Calculations on the Bi₀.₅La₀.₅InO₃/Ba₀.₅Sr₀.₅Sn₀.₂₅Ti₀.₇₅O₃ interface grown on PrScO₃(001) with a dielectric-dependent hybrid+SOC (remark: this method failed a lab check: barrier for electrons) yield a conduction-band edge of Ba0.5Sr0.5Sn0.25Ti0.75O3 above that of Bi0.5La0.5InO3 of -1.089 eV.
With a dielectric-dependent hybrid+SOC, we obtain for the PbGeO₃/NaTaO₃ interface grown on PbGeO₃(001) (remark: this method failed a lab check: barrier for electrons) a conduction-band edge of NaTaO₃ above that of PbGeO₃ of 2.436 eV.
Calculations on the Ga₀.₄₃₇₅Al₀.₅₆₂₅Sb/Al₀.₅₆₂₅In₀.₄₃₇₅Sb interface grown on GaSb(001) with HSE06+SOC yield a conduction-band edge of Al0.5625In0.4375Sb above that of Ga0.4375Al0.5625Sb of 0.0257 eV, a valence-band edge of Ga0.4375Al0.5625Sb above that of Al0.5625In0.4375Sb of -0.120 eV, a calculated E_g(Ga0.4375Al0.5625Sb) of 1.23 eV and a calculated E_g(Al0.5625In0.4375Sb) of 1.14 eV.
Calculations on Zn0.1875Cd0.8125Se/Zn0.125Cd0.5Mg0.375S0.4375Se0.5625 on Zn0.25Cd0.75Se(001) with HSE06+SOC yield a conduction-band edge of Zn₀.₁₂₅Cd₀.₅Mg₀.₃₇₅S₀.₄₃₇₅Se₀.₅₆₂₅ above that of Zn₀.₁₈₇₅Cd₀.₈₁₂₅Se of 0.452 eV, a valence-band edge of Zn₀.₁₈₇₅Cd₀.₈₁₂₅Se above that of Zn₀.₁₂₅Cd₀.₅Mg₀.₃₇₅S₀.₄₃₇₅Se₀.₅₆₂₅ of 0.400 eV, a calculated E_g(Zn₀.₁₈₇₅Cd₀.₈₁₂₅Se) of 1.49 eV and a calculated E_g(Zn₀.₁₂₅Cd₀.₅Mg₀.₃₇₅S₀.₄₃₇₅Se₀.₅₆₂₅) of 2.34 eV.
Calculations on the Si/Si₀.₅Ge₀.₄₃₇₅Sn₀.₀₆₂₅ interface grown on Si₀.₆₂₅Ge₀.₃₇₅(001) with HSE06+SOC yield a conduction-band edge of Si₀.₅Ge₀.₄₃₇₅Sn₀.₀₆₂₅ above that of Si of 0.368 eV, a valence-band edge of Si above that of Si₀.₅Ge₀.₄₃₇₅Sn₀.₀₆₂₅ of -0.463 eV, a calculated E_g(Si) of 0.875 eV and a calculated E_g(Si₀.₅Ge₀.₄₃₇₅Sn₀.₀₆₂₅) of 0.780 eV.
With HSE06+SOC, we obtain for AlAs0.4375P0.5625/Al0.5Ga0.5As on GaAs(001) a conduction-band edge of Al₀.₅Ga₀.₅As above that of AlAs₀.₄₃₇₅P₀.₅₆₂₅ of 0.532 eV, a valence-band edge of AlAs₀.₄₃₇₅P₀.₅₆₂₅ above that of Al₀.₅Ga₀.₅As of -0.478 eV, a calculated E_g(AlAs₀.₄₃₇₅P₀.₅₆₂₅) of 1.902 eV and a calculated E_g(Al₀.₅Ga₀.₅As) of 1.956 eV.
Calculations on GaAs/In0.5Al0.125Ga0.375P on GaAs(001) with HSE06+SOC yield a conduction-band edge of In₀.₅Al₀.₁₂₅Ga₀.₃₇₅P above that of GaAs of 0.242 eV, a valence-band edge of GaAs above that of In₀.₅Al₀.₁₂₅Ga₀.₃₇₅P of 0.532 eV, a calculated E_g(GaAs) of 1.304 eV and a calculated E_g(In₀.₅Al₀.₁₂₅Ga₀.₃₇₅P) of 2.077 eV.
Calculations on the Ga₀.₇₅In₀.₂₅As/GaSb₀.₆₈₇₅As₀.₃₁₂₅ interface grown on InP(001) with HSE06+SOC yield a conduction-band edge of GaSb0.6875As0.3125 above that of Ga0.75In0.25As of 0.515 eV, a valence-band edge of Ga0.75In0.25As above that of GaSb0.6875As0.3125 of -0.471 eV, a calculated E_g(Ga0.75In0.25As) of 0.609 eV and a calculated E_g(GaSb0.6875As0.3125) of 0.652 eV.
With HSE06+SOC, we obtain for the Ga₀.₃₁₂₅In₀.₆₈₇₅Sb/Ga₀.₁₈₇₅In₀.₈₁₂₅Sb interface grown on InSb(001) (remark: a layer has next to no gap) a conduction-band edge of Ga0.1875In0.8125Sb above that of Ga0.3125In0.6875Sb of 0.055 eV, a valence-band edge of Ga0.3125In0.6875Sb above that of Ga0.1875In0.8125Sb of 0.039 eV, a calculated E_g(Ga0.3125In0.6875Sb) of -0.128 eV and a calculated E_g(Ga0.1875In0.8125Sb) of -0.034 eV.
With HSE06+SOC, we obtain for the GaP0.25As0.75/Ga0.5625In0.4375P interface grown on Ga0.5625In0.4375P(001) a conduction-band edge of Ga0.5625In0.4375P above that of GaP0.25As0.75 of 0.049 eV, a valence-band edge of GaP0.25As0.75 above that of Ga0.5625In0.4375P of 0.389 eV, a calculated E_g(GaP0.25As0.75) of 1.556 eV and a calculated E_g(Ga0.5625In0.4375P) of 1.994 eV.
With a dielectric-dependent hybrid+SOC, we obtain for the PbTi₀.₇₅Sn₀.₂₅O₃/K₀.₅Ag₀.₅Ta₀.₅Sb₀.₅O₃ interface grown on SrTiO₃(001) (remark: this method failed a lab check: barrier for electrons) a conduction-band edge of K0.5Ag0.5Ta0.5Sb0.5O3 above that of PbTi0.75Sn0.25O3 of 1.066 eV.
Calculations on the NaTaO₃/Na₀.₅K₀.₅TaO₃ interface grown on NaTaO₃(001) with a dielectric-dependent hybrid+SOC (remark: this method failed a lab check: barrier for electrons) yield a conduction-band edge of Na0.5K0.5TaO3 above that of NaTaO3 of -0.270 eV.
Calculations on the Mg₀.₇₅Zn₀.₂₅Se/Cd₀.₆₂₅Hg₀.₃₇₅S interface grown on InP(110) with HSE06+SOC yield a conduction-band edge of Cd0.625Hg0.375S above that of Mg0.75Zn0.25Se of -1.388 eV, a valence-band edge of Mg0.75Zn0.25Se above that of Cd0.625Hg0.375S of -0.335 eV, a calculated E_g(Mg0.75Zn0.25Se) of 3.093 eV and a calculated E_g(Cd0.625Hg0.375S) of 1.369 eV.
Calculations on the GaSb/In₀.₈₇₅Ga₀.₁₂₅As₀.₉₃₇₅Sb₀.₀₆₂₅ interface grown on GaSb(001) with HSE06+SOC yield a conduction-band edge of In₀.₈₇₅Ga₀.₁₂₅As₀.₉₃₇₅Sb₀.₀₆₂₅ above that of GaSb of -0.882 eV, a valence-band edge of GaSb above that of In₀.₈₇₅Ga₀.₁₂₅As₀.₉₃₇₅Sb₀.₀₆₂₅ of 0.467 eV, a calculated E_g(GaSb) of 0.589 eV and a calculated E_g(In₀.₈₇₅Ga₀.₁₂₅As₀.₉₃₇₅Sb₀.₀₆₂₅) of 0.175 eV.
Calculations on the In₀.₅Ga₀.₅As₀.₀₆₂₅P₀.₉₃₇₅/Zn₀.₆₈₇₅Cd₀.₃₁₂₅S₀.₆₂₅Se₀.₃₇₅ interface grown on Ge(110) with HSE06+SOC (remark: this method failed a lab check: barrier for electrons) yield a conduction-band edge of Zn₀.₆₈₇₅Cd₀.₃₁₂₅S₀.₆₂₅Se₀.₃₇₅ above that of In₀.₅Ga₀.₅As₀.₀₆₂₅P₀.₉₃₇₅ of -0.302 eV.
Calculations on the Al₀.₀₆₂₅In₀.₉₃₇₅P/Ga₀.₄₃₇₅In₀.₅₆₂₅As interface grown on InP(001) with HSE06+SOC yield a conduction-band edge of Ga0.4375In0.5625As above that of Al0.0625In0.9375P of -0.413 eV, a valence-band edge of Al0.0625In0.9375P above that of Ga0.4375In0.5625As of -0.469 eV, a calculated E_g(Al0.0625In0.9375P) of 1.483 eV and a calculated E_g(Ga0.4375In0.5625As) of 0.601 eV.
With HSE06+SOC, we obtain for the InP₀.₃₇₅As₀.₆₂₅/InAs interface grown on InAs(001) a conduction-band edge of InAs above that of InP0.375As0.625 of -0.166 eV, a valence-band edge of InP0.375As0.625 above that of InAs of -0.092 eV, a calculated E_g(InP0.375As0.625) of 0.558 eV and a calculated E_g(InAs) of 0.300 eV.
Calculations on the InP/InP₀.₆₂₅As₀.₃₇₅ interface grown on InP(110) with HSE06+SOC yield a conduction-band edge of InP0.625As0.375 above that of InP of -0.134 eV, a valence-band edge of InP above that of InP0.625As0.375 of -0.273 eV, a calculated E_g(InP) of 1.38 eV and a calculated E_g(InP0.625As0.375) of 0.977 eV.
With a dielectric-dependent hybrid+SOC, we obtain for LaScO3/Ba0.5Sr0.5TiO3 on NdScO3(001) (remark: this method failed a lab check: barrier for electrons) a conduction-band edge of Ba₀.₅Sr₀.₅TiO₃ above that of LaScO₃ of -2.62 eV.
Calculations on the CdTe/Hg₀.₅₆₂₅Zn₀.₁₂₅Mg₀.₃₁₂₅Te interface grown on CdTe(001) with HSE06+SOC yield a conduction-band edge of Hg₀.₅₆₂₅Zn₀.₁₂₅Mg₀.₃₁₂₅Te above that of CdTe of -0.399 eV, a valence-band edge of CdTe above that of Hg₀.₅₆₂₅Zn₀.₁₂₅Mg₀.₃₁₂₅Te of -0.115 eV, a calculated E_g(CdTe) of 1.266 eV and a calculated E_g(Hg₀.₅₆₂₅Zn₀.₁₂₅Mg₀.₃₁₂₅Te) of 0.752 eV.
Calculations on the Ge0.5Si0.5/Ge interface grown on Ge0.5Si0.5(001) with HSE06+SOC yield a conduction-band edge of Ge above that of Ge0.5Si0.5 of 0.238 eV, a valence-band edge of Ge0.5Si0.5 above that of Ge of -0.525 eV, a calculated E_g(Ge0.5Si0.5) of 0.968 eV and a calculated E_g(Ge) of 0.681 eV.
With HSE06+SOC, we obtain for the AlAs/GaSb₀.₂₅As₀.₇₅ interface grown on In₀.₇₅Al₀.₂₅P(001) a conduction-band edge of GaSb0.25As0.75 above that of AlAs of -0.198 eV, a valence-band edge of AlAs above that of GaSb0.25As0.75 of -0.781 eV, a calculated E_g(AlAs) of 1.809 eV and a calculated E_g(GaSb0.25As0.75) of 0.831 eV.
Calculations on the Al₀.₂₅In₀.₇₅P/Al₀.₆₂₅In₀.₃₇₅P interface grown on GaAs(001) with HSE06+SOC yield a conduction-band edge of Al0.625In0.375P above that of Al0.25In0.75P of -0.126 eV, a valence-band edge of Al0.25In0.75P above that of Al0.625In0.375P of 0.265 eV, a calculated E_g(Al0.25In0.75P) of 2.002 eV and a calculated E_g(Al0.625In0.375P) of 2.141 eV.
Calculations on BaTiO3/SrTiO3 on SrTiO3(001) with a dielectric-dependent hybrid+SOC (remark: this method failed a lab check: barrier for electrons) yield a conduction-band edge of SrTiO₃ above that of BaTiO₃ of 0.174 eV.
Calculations on the PbSn₀.₂₅Zr₀.₇₅O₃/LaScO₃ interface grown on Ba₀.₅Sr₀.₅Zr₀.₅Sn₀.₅O₃(001) with a dielectric-dependent hybrid+SOC (remark: this method failed a lab check: barrier for electrons) yield a conduction-band edge of LaScO3 above that of PbSn0.25Zr0.75O3 of 1.84 eV.
With HSE06+SOC, we obtain for In0.0625Al0.0625Ga0.875N/In0.1875Al0.4375Ga0.375N on Mg0.0625Zn0.9375O(0001) a conduction-band edge of In₀.₁₈₇₅Al₀.₄₃₇₅Ga₀.₃₇₅N above that of In₀.₀₆₂₅Al₀.₀₆₂₅Ga₀.₈₇₅N of 0.119 eV, a calculated E_g(In₀.₀₆₂₅Al₀.₀₆₂₅Ga₀.₈₇₅N) of 2.992 eV and a calculated E_g(In₀.₁₈₇₅Al₀.₄₃₇₅Ga₀.₃₇₅N) of 3.208 eV.
With HSE06+SOC, we obtain for Cd0.8125Mg0.1875S0.8125Te0.1875/In0.5Ga0.5As0.625Sb0.375 on InAs(110) (remark: this method failed a lab check: barrier for electrons) a conduction-band edge of In₀.₅Ga₀.₅As₀.₆₂₅Sb₀.₃₇₅ above that of Cd₀.₈₁₂₅Mg₀.₁₈₇₅S₀.₈₁₂₅Te₀.₁₈₇₅ of -0.206 eV.
Calculations on the CdTe0.875S0.125/Mg0.0625Cd0.9375Te interface grown on Mg0.0625Cd0.9375Te(001) with HSE06+SOC yield a conduction-band edge of Mg0.0625Cd0.9375Te above that of CdTe0.875S0.125 of 0.237 eV, a valence-band edge of CdTe0.875S0.125 above that of Mg0.0625Cd0.9375Te of 0.0239 eV, a calculated E_g(CdTe0.875S0.125) of 1.10 eV and a calculated E_g(Mg0.0625Cd0.9375Te) of 1.36 eV.
Calculations on the Hg₀.₁₂₅Zn₀.₈₁₂₅Mg₀.₀₆₂₅Te/Al₀.₁₂₅Ga₀.₈₇₅P₀.₁₂₅Sb₀.₈₇₅ interface grown on GaSb(110) with HSE06+SOC (remark: this method failed a lab check: barrier for electrons) yield a conduction-band edge of Al₀.₁₂₅Ga₀.₈₇₅P₀.₁₂₅Sb₀.₈₇₅ above that of Hg₀.₁₂₅Zn₀.₈₁₂₅Mg₀.₀₆₂₅Te of -0.445 eV.
With HSE06+SOC, we obtain for the Ga₀.₇₅Al₀.₂₅As/GaP₀.₅₆₂₅As₀.₄₃₇₅ interface grown on GaAs(001) a conduction-band edge of GaP0.5625As0.4375 above that of Ga0.75Al0.25As of 0.0716 eV, a valence-band edge of Ga0.75Al0.25As above that of GaP0.5625As0.4375 of 0.0156 eV, a calculated E_g(Ga0.75Al0.25As) of 1.62 eV and a calculated E_g(GaP0.5625As0.4375) of 1.71 eV.
With HSE06+SOC, we obtain for the Al₀.₈₇₅In₀.₁₂₅Sb/GaSb interface grown on GaSb(110) a conduction-band edge of GaSb above that of Al0.875In0.125Sb of -0.350 eV, a valence-band edge of Al0.875In0.125Sb above that of GaSb of -0.300 eV, a calculated E_g(Al0.875In0.125Sb) of 1.24 eV and a calculated E_g(GaSb) of 0.593 eV.
Calculations on Ba0.5Ca0.5Zr0.5Hf0.5O3/KTaO3 on Ba0.5Ca0.5Zr0.5Hf0.5O3(001) with a dielectric-dependent hybrid+SOC (remark: this method failed a lab check: barrier for electrons) yield a conduction-band edge of KTaO₃ above that of Ba₀.₅Ca₀.₅Zr₀.₅Hf₀.₅O₃ of -1.777 eV.